Calculated properties

PBEsol+DMFT gives trigonal Ti2TaSiC4 (P3m1) an electronic specific heat coefficient Cel/T of 6.264 mJ/(mol K²).
PBEsol+DMFT predicts that hexagonal ordered VSe1.5Te0.5 (P-6m2) (on the lattice of Mo2Se3Te) has an electronic specific heat coefficient Cel/T of 19.431 mJ/(mol K²).
PBEsol+DMFT predicts that orthorhombic RuHf2Si2 (Immm) has an electronic specific heat coefficient Cel/T of 5.630 mJ/(mol K²).
PBEsol+DMFT predicts that orthorhombic Al2CoY (Cmcm) (+0.5% uniaxial strain along [100]) has an electronic specific heat coefficient Cel/T of 9.356 mJ/(mol K²).
PBEsol+DMFT gives Ru2NiAl3 (P4/mmm) an electronic specific heat coefficient Cel/T of 7.944 mJ/(mol K²).
PBEsol+DMFT predicts that a (110)-oriented film of AlCo2Si (about 8 Å thick (on the ordered crystal's own axes), with Zn for the outermost Al) has an electronic specific heat coefficient Cel/T of 17.320 mJ/(mol K²).
PBEsol+DMFT predicts that cubic FeCa4 (Pm-3m) (on the lattice of Ca4Pt) has an electronic specific heat coefficient Cel/T of 17.730 mJ/(mol K²).
PBEsol+DMFT predicts that tetragonal PbFe2Si (P4/mmm) has an electronic specific heat coefficient Cel/T of 66.84 mJ/(mol K²).
PBEsol+DMFT predicts that Ca2CoPtN (P4/mmm) has an electronic specific heat coefficient Cel/T of 37.155 mJ/(mol K²).
PBEsol+DMFT predicts that tetragonal NiCoLuAs2 (P4/nmm) (on the lattice of LaCoNiAs2) has an electronic specific heat coefficient Cel/T of 9.680 mJ/(mol K²).
PBEsol+DMFT gives tetragonal AlGaFe (I4mm) (at 4 GPa) an electronic specific heat coefficient Cel/T of 1.260 mJ/(mol K²).
PBEsol+DMFT predicts that hexagonal Ti2Se (P6_3/mmc) (on the lattice of Hf2Se) has an electronic specific heat coefficient Cel/T of 7.398 mJ/(mol K²).
PBEsol+DMFT gives orthorhombic RuTiSb2O8 (Amm2) (on the lattice of TiRuBi2O8) an electronic specific heat coefficient Cel/T of 11.84 mJ/(mol K²).
PBEsol+DMFT gives tetragonal In2CoSc3 (P4/mmm) an electronic specific heat coefficient Cel/T of 15.996 mJ/(mol K²).
PBEsol+DMFT predicts that trigonal NiCoPt (P3m1) has an electronic specific heat coefficient Cel/T of 73.89 mJ/(mol K²).
PBEsol+DMFT predicts that tetragonal PdPtFe2SiGe (P4mm) (2 + 2 superlattice) has an electronic specific heat coefficient Cel/T of 112.38 mJ/(mol K²).
PBEsol+DMFT predicts that cubic CoIrScGe (F-43m) has an electronic specific heat coefficient Cel/T of 33.880 mJ/(mol K²).
PBEsol+DMFT predicts that monoclinic PdCoB2 (P2_1/c) (+1% uniaxial strain along [010]) has an electronic specific heat coefficient Cel/T of 7.444 mJ/(mol K²).
PBEsol+DMFT gives YRu2In2C (P4/mmm) an electronic specific heat coefficient Cel/T of 11.016 mJ/(mol K²).
PBEsol+DMFT gives cubic Co2Ta (Fd-3m) (+1.5% biaxial strain in the (001) plane) an electronic specific heat coefficient Cel/T of 18.225 mJ/(mol K²).
PBEsol+DMFT predicts that cubic AlCo7 (Fm-3m) (+2.25% biaxial strain in the (001) plane) has an electronic specific heat coefficient Cel/T of 73.128 mJ/(mol K²).
PBEsol+DMFT predicts that tetragonal TaTiSi (I4/mmm) has an electronic specific heat coefficient Cel/T of 4.104 mJ/(mol K²).
PBEsol+DMFT gives rhombohedral InTi2N (R-3m) (on the lattice of Hf2InN) an electronic specific heat coefficient Cel/T of 9.260 mJ/(mol K²).
PBEsol+DMFT predicts that tetragonal Ni4Co (I4/m) has an electronic specific heat coefficient Cel/T of 136.60 mJ/(mol K²).